First-principles data

Crystal	Space group	Theory	Static birefringence Δn (HSE06, IPA)	Independent-particle refractive index n(λ → ∞) from the HSE06 band structure
RbZnScTe3	Cmcm	HSE06 with independent particles, at long wavelengths	0.241	2.62